{"compound": "Rb5Hg3F12", "space_group": "P-62m", "method": "DFT-HSE06", "calculated VBM–CBM gap [eV]": 0.00}